Calculated properties

We ran hybrid DFT (HSE06) on Rh2CrCd (space group P4/mmm) (remark: doubtful: a missing or small moment may come from starting with too little spin, or none) and found that its unit cell volume is 56.92 Å³ and its number of formula units Z is 1. When Cd3LiTlO4 (space group Cm) is calculated with DFT (r2SCAN), the unit cell volume is 273.5 Å³ and the number of formula units Z is 2. We ran r2SCAN+rVV10 on BaAlBrCl4 (space group C2/m) and found that its unit cell volume is 966.3 Å³ and its number of atoms in the cell is 28. We ran DFT (r2SCAN) on NiRe2O6 (space group P42/mnm) and found that its unit cell volume is 184.9 Å³ and its number of atoms in the cell is 18. We ran MACE-MPA-0 (machine-learned potential) on AlNi6Mn (space group P4/mmm) and found that its unit cell volume (8 atoms) is 90.84 Å³. When In3GaP4O16 (space group C2) is calculated with hybrid DFT (HSE06), the unit cell volume is 451.4 Å³ and the number of atoms in the cell is 48. When Mg5Zr2Ta2 (space group Immm) is calculated with DFT-PBEsol, the unit cell volume (18 atoms) is 375.7 Å³. When KIrO2 (space group P-3m1) is calculated with DFT (r2SCAN), the unit cell volume is 53.51 Å³ and the number of formula units Z is 1. When ZnSnSbP (space group Cc) is calculated with hybrid DFT (HSE06), the unit cell volume (16 atoms) is 429.4 Å³. When CoNi3Si8 (space group C2/m) is calculated with GFN1-xTB (tight binding), the unit cell volume is 348.9 Å³, the number of formula units Z is 2 and the volume per atom is 14.54 Å³. We ran HISS on AgAt (space group F-43m) and found that its unit cell volume is 311.9 Å³ and its number of formula units Z is 4. When SnTiO4 (space group Pnc2) is calculated with DFT-PBEsol, the unit cell volume (12 atoms) is 135.2 Å³ and the volume per atom is 11.27 Å³.